compound  space group  method  colour parameter L*  colour parameter a*  CIELAB b*  C* value in CIELAB color space
YIrGa4  Pmma  r2SCAN  80  1  -1  1
Mg6Au10Zn  P-31m  r2SCAN  91  1  3  4
NiPd2Ga8  C2/m  r2SCAN  86  -1  3  3
Sc2MgHfP4  P2/m  r2SCAN  72  -4  4  6
ZrPdAl5  P4/mmm  r2SCAN  76  0.00  2  2
Nb2MnPd  P4/mmm  r2SCAN  82  1  2  2
HoZnSn2  P4/nmm  r2SCAN  80  -1  -3  3
Sb5Se8  F-43m  r2SCAN+rVV10  69  -5  -1  5
BaAu2Zn5  Immm  r2SCAN  88  -1  1  2
Sc2ON  C2/c  r2SCAN  86  -6  80  80
SrLaAgZn  P4mm  r2SCAN  81  0.00  10  10
Ba2LaS3  C2/m  r2SCAN+rVV10  29  3  -16  17
TiTaZn2  P4/mmm  r2SCAN  76  -1  0.00  1
ScCuZn4  Pmma  r2SCAN  81  0.00  1  2
Ti2FeNi9  P4/mmm  r2SCAN  85  0.00  0.00  0.00
Ba2GdO4  I4/mmm  r2SCAN  57  1  55  55
Mg2Ir2P  P4/mbm  r2SCAN  74  0.00  2  2
La2ZrIr3Ge4  P-4m2  r2SCAN  72  0.00  -3  3
Pd2PtCd  Cmmm  r2SCAN  84  0.00  5  5
ZrZnSi  Pnma  r2SCAN  77  1  4  4
Zn3Al5  P4/mmm  r2SCAN  94  -2  -2  2
Ba2In2Sn7  C2/m  r2SCAN  81  1  -1  1
LaYPd2  Amm2  r2SCAN  75  1  7  7
SrPt4Si4  I4/m  r2SCAN  70  -1  -8  8